DFT results

With r²SCAN, we obtain for monoclinic NbP2 [C2/m, no. 12] a mean Nb on-site force constant of 330 N/m and a mean P on-site force constant of 178 N/m. With r²SCAN, we obtain for orthorhombic Mg2CdS3 [Fdd2, no. 43] a mean Mg on-site force constant of 112 N/m, a mean Cd on-site force constant of 97 N/m and a mean S on-site force constant of 127 N/m.